* GaAgLa₂ (space group P4/mmm, No. 123): r2SCAN total magnetic moment per formula unit 0.49 Bohr magnetons
* RuAl₂O₅ (space group P3̄m1, No. 164): r2SCAN (remark: the magnetic order is undecided) total magnetic moment per formula unit 0.00 Bohr magnetons
* WGa₂N₄ (space group I4̄2d, No. 122): r2SCAN total magnetic moment per formula unit 0.00 Bohr magnetons
* OsMo₆Si (space group Pm3̄, No. 200): r2SCAN total magnetic moment per formula unit 0.00 Bohr magnetons
* MgAs2O6 (space group P42/mnm): HSE06 total magnetic moment per formula unit 0.00 Bohr magnetons
* Al₂Nb₃N (space group P4₁32, No. 213): r2SCAN total magnetic moment per formula unit 0.00 Bohr magnetons
* WVSe₂Te₂ (space group P3m1, No. 156): optB86b-vdW (remark: another spin order may be lower) total magnetic moment per formula unit 0.81 Bohr magnetons
* dimanganese nitride (space group Pnnm, No. 58): PBEsol (remark: another spin order may be lower) total magnetic moment per formula unit 3.49 Bohr magnetons
* Cd₂Ba (space group Imma, No. 74): r2SCAN+rVV10 total magnetic moment per formula unit 0.00 Bohr magnetons
* Mn3CoPtNi (space group P4mm): PBEsol (remark: another spin order may be lower) total magnetic moment per formula unit 13.28 Bohr magnetons
* BiBr₂F (space group Pmmn, No. 59): HSE06+D3 total magnetic moment per formula unit 0.00 Bohr magnetons
* manganese diselenide (space group P6₃/mmc, No. 194): r2SCAN+SOC (remark: not the ground state) total magnetic moment per formula unit 3.01 Bohr magnetons
* Pr₃P₂Se (space group P3̄m1, No. 164): r2SCAN (remark: 4f moments left out) total magnetic moment per formula unit 0.00 Bohr magnetons
* BaHfB₂O₆ (space group R3̄c, No. 167): HSE06 total magnetic moment per formula unit 0.00 Bohr magnetons
* MoCu₃Se₄ (space group P4̄3m, No. 215): r2SCAN+rVV10 total magnetic moment per formula unit 1.00 Bohr magnetons
* BaTiO3 (space group Amm2): PBE total magnetic moment per formula unit 0.00 Bohr magnetons